DFT results

compound, symmetry, system, functional, result
BaRh(PO4)2, "C2/m, No. 12", 600 K, r²SCAN, median speed of heat-carrying phonons along the highest-κ direction 1.9 km/s; median lifetime of the phonons responsible for heat conduction along the easiest heat-flow direction 0.48 ps
CoMn4O8, "C2/m, No. 12", 300 K, r2SCAN+U, "median speed of the phonons responsible for heat conduction along the hardest heat-flow direction 2.0 km/s; median τ_ph (heat carriers, lowest-κ direction) 12 ps"
AcOBr (actinium oxybromide), "P4/nmm, No. 129", 600 K, r²SCAN, median speed of heat-carrying phonons along the highest-κ direction 1.6 km/s; median lifetime of the phonons responsible for heat conduction along the easiest heat-flow direction 4.9 ps
CaCuO2, "Cmcm, No. 63", 300 K, r²SCAN, median speed of heat-carrying phonons along the highest-κ direction 3.8 km/s; median lifetime of the phonons responsible for heat conduction along the easiest heat-flow direction 4.2 ps
1T-zirconium disulfide, -, 300 K, r2SCAN+rVV10, "median speed of the phonons responsible for heat conduction along the hardest heat-flow direction 1.8 km/s; median τ_ph (heat carriers, lowest-κ direction) 62 ps"
Sn2WO5, "P21/c, No. 14", 300 K, r2SCAN+rVV10, "median speed of the phonons responsible for heat conduction along the hardest heat-flow direction 1.2 km/s; median τ_ph (heat carriers, lowest-κ direction) 13 ps"
CaGe(PO4)2, C2/c, at 300 K, r²SCAN, median speed of heat-carrying phonons along the highest-κ direction 3.1 km/s; median lifetime of the phonons responsible for heat conduction along the easiest heat-flow direction 4.0 ps
Rb2MnP2S6, P21/c, at 300 K, r2SCAN+rVV10, median speed of heat-carrying phonons along the highest-κ direction 1.7 km/s; median lifetime of the phonons responsible for heat conduction along the easiest heat-flow direction 1.8 ps
PKU-5 (Al4B6O15), -, at 600 K, r²SCAN, "median speed of the phonons responsible for heat conduction along the hardest heat-flow direction 3.4 km/s; median τ_ph (heat carriers, lowest-κ direction) 7.1 ps"
CsAuPSeS2, "C2/m, No. 12", 600 K, r2SCAN+rVV10, median speed of heat-carrying phonons along the highest-κ direction 1.3 km/s; median lifetime of the phonons responsible for heat conduction along the easiest heat-flow direction 5.8 ps
Mg2Al2Se3S2, P-3m1, at 300 K, r2SCAN+rVV10, "median speed of the phonons responsible for heat conduction along the hardest heat-flow direction 1.4 km/s; median τ_ph (heat carriers, lowest-κ direction) 61 ps"
Ba2FeAs2O6, "C2/m, No. 12", 300 K, r2SCAN+U, "median speed of the phonons responsible for heat conduction along the hardest heat-flow direction 2.4 km/s; median τ_ph (heat carriers, lowest-κ direction) 16 ps"
orthorhombic CuGeO3, Pmma, at 600 K, r2SCAN+rVV10, "median speed of the phonons responsible for heat conduction along the hardest heat-flow direction 1.7 km/s; median τ_ph (heat carriers, lowest-κ direction) 5.9 ps"
Ca3Cu2O4Br2, "I4/mmm, No. 139", 300 K, r2SCAN+rVV10, median speed of heat-carrying phonons along the highest-κ direction 2.3 km/s; median lifetime of the phonons responsible for heat conduction along the easiest heat-flow direction 3.0 ps
CuSeO4·H2O, "P-1, No. 2", 300 K, r²SCAN, "median speed of the phonons responsible for heat conduction along the hardest heat-flow direction 1.3 km/s; median τ_ph (heat carriers, lowest-κ direction) 6.3 ps"
ZnGe(PO4)2, "C2/m, No. 12", 300 K, r²SCAN, median v_g (heat carriers) 3.4 km/s
SiS2-type beryllium iodide, -, 300 K, r2SCAN+rVV10, "median speed of the phonons responsible for heat conduction along the hardest heat-flow direction 0.94 km/s; median τ_ph (heat carriers, lowest-κ direction) 11 ps"
KNdGeS4, "P21, No. 4", 600 K, r2SCAN+rVV10, median speed of heat-carrying phonons along the highest-κ direction 1.7 km/s; median lifetime of the phonons responsible for heat conduction along the easiest heat-flow direction 3.4 ps
LaInO3 (lanthanum indate), "P21/m, No. 11", 600 K, r²SCAN, median speed of heat-carrying phonons along the highest-κ direction 2.4 km/s; median lifetime of the phonons responsible for heat conduction along the easiest heat-flow direction 6.7 ps
CrPSe2S2, "C2/m, No. 12", 600 K, r2SCAN+rVV10, median speed of heat-carrying phonons along the highest-κ direction 2.6 km/s; median lifetime of the phonons responsible for heat conduction along the easiest heat-flow direction 15 ps
Na2TiOS2, "P21/c, No. 14", 300 K, r²SCAN, median speed of heat-carrying phonons along the highest-κ direction 2.2 km/s; median lifetime of the phonons responsible for heat conduction along the easiest heat-flow direction 3.1 ps
ZnMnTeO6, "P-31c, No. 163", 300 K, r2SCAN+U, median speed of heat-carrying phonons along the highest-κ direction 3.0 km/s; median lifetime of the phonons responsible for heat conduction along the easiest heat-flow direction 10 ps
BaLaCuSe3, Pnma, at 300 K, r2SCAN+rVV10, median speed of heat-carrying phonons along the highest-κ direction 1.4 km/s; median lifetime of the phonons responsible for heat conduction along the easiest heat-flow direction 11 ps
K2Mg(SeO3)2, "R-3m, No. 166", 300 K, r²SCAN, median speed of heat-carrying phonons along the highest-κ direction 2.0 km/s; median lifetime of the phonons responsible for heat conduction along the easiest heat-flow direction 1.7 ps
MnSnO4, "Cmmm, No. 65", 600 K, r2SCAN+U, "median speed of the phonons responsible for heat conduction along the hardest heat-flow direction 3.0 km/s; median τ_ph (heat carriers, lowest-κ direction) 6.6 ps"
Cu2InGaO4, P-3m1, at 300 K, r²SCAN, "median speed of the phonons responsible for heat conduction along the hardest heat-flow direction 2.0 km/s; median τ_ph (heat carriers, lowest-κ direction) 18 ps"
SnGeSe2, Pmn21, at 600 K, r2SCAN+rVV10, "median speed of the phonons responsible for heat conduction along the hardest heat-flow direction 1.3 km/s; median τ_ph (heat carriers, lowest-κ direction) 13 ps"
CaIn2Te4, I422, at 300 K, r2SCAN+rVV10, "median speed of the phonons responsible for heat conduction along the hardest heat-flow direction 1.1 km/s; median τ_ph (heat carriers, lowest-κ direction) 4.5 ps"
GeAsTe, "Pnna, No. 52", 300 K, r2SCAN+rVV10, "median speed of the phonons responsible for heat conduction along the hardest heat-flow direction 0.83 km/s; median τ_ph (heat carriers, lowest-κ direction) 37 ps"
RhSiTe3, "R-3, No. 148", 600 K, r2SCAN+rVV10, median speed of heat-carrying phonons along the highest-κ direction 2.1 km/s; median lifetime of the phonons responsible for heat conduction along the easiest heat-flow direction 26 ps
HgWO4 (mercury tungstate), "C2/c, No. 15", 300 K, r²SCAN, "median speed of the phonons responsible for heat conduction along the hardest heat-flow direction 1.1 km/s; median τ_ph (heat carriers, lowest-κ direction) 11 ps"
CoGeTe3, "R-3, No. 148", 300 K, r2SCAN+rVV10, median speed of heat-carrying phonons along the highest-κ direction 2.1 km/s; median lifetime of the phonons responsible for heat conduction along the easiest heat-flow direction 46 ps